First-principles data

r2SCAN+rVV10 run on Ni3RuSb3 (space group P21/m) finished: unit cell volume (Z = 10) = 1156 Å³, volume per atom = 16.51 Å³
r2SCAN+U run on Sr2CuAs2O8 (space group C2/m) finished: cell volume V (Z = 2) = 332.5 Å³